First-principles data

[DFT (r2SCAN)] orthorhombic Ag2SeSiTe2 (space group Cmc2_1): NLO coefficient d_powder = 107 pm/V, maximum SHG coefficient d for parallel pump and harmonic polarizations = 140 pm/V, Miller coefficient = 0.162 pm/V
[DFT (r2SCAN)] orthorhombic AlPS2Se2 (space group P222): NLO coefficient d_powder = 1.71 pm/V, maximum SHG coefficient d for parallel pump and harmonic polarizations = 2.33 pm/V, Miller coefficient = 0.048 pm/V
[DFT (r2SCAN)] MgHgS2 (space group R3m): NLO coefficient d_powder = 21.9 pm/V, maximum SHG coefficient d for parallel pump and harmonic polarizations = 29.6 pm/V, Miller coefficient = 0.195 pm/V
[DFT (r2SCAN)] orthorhombic hafnium titanate (space group P2_12_12): NLO coefficient d_powder = 2.48 pm/V, maximum SHG coefficient d for parallel pump and harmonic polarizations = 3.38 pm/V, Miller coefficient = 0.027 pm/V
[DFT (r2SCAN)] tetragonal PZT 50/50 (space group P4mm): NLO coefficient d_powder = 11.0 pm/V, maximum SHG coefficient d for parallel pump and harmonic polarizations = 12.9 pm/V, Miller coefficient = 0.101 pm/V
[DFT (r2SCAN)] hexagonal B2K3O12Ta3 (space group P-62m): NLO coefficient d_powder = 0.61 pm/V, maximum SHG coefficient d for parallel pump and harmonic polarizations = 0.88 pm/V, Miller coefficient = 0.026 pm/V
[DFT (r2SCAN)] monoclinic CdCN3H6I3 (space group Cc): NLO coefficient d_powder = 2.42 pm/V, maximum SHG coefficient d for parallel pump and harmonic polarizations = 4.20 pm/V, Miller coefficient = 0.181 pm/V
[DFT (r2SCAN)] CaMgP2Se6 (space group R3): NLO coefficient d_powder = 10.3 pm/V, maximum SHG coefficient d for parallel pump and harmonic polarizations = 14.7 pm/V, Miller coefficient = 0.097 pm/V